Calculations on V2TlRb2F7 in I4/mmm with r²SCAN+U yield an energy above hull of 31 meV/atom, a density of 5.22 g/cm³ and a formation energy with spin-orbit coupling of -2.841 eV/atom. Calculations on ZnMg2SrF8 in Cmmm with DFT (r2SCAN) yield an energy above hull of 92 meV/atom, a cohesive energy of 4.68 eV/atom and a density of 3.78 g/cm³. With r²SCAN+U, we obtain for FeZnSi2O6 in C2/c an energy above hull of 13 meV/atom and a density of 4.01 g/cm³. With r²SCAN+rVV10, we obtain for InSe2H in Cc an energy above hull of 6 meV/atom, a cohesive energy of 3.02 eV/atom and a density of 4.67 g/cm³.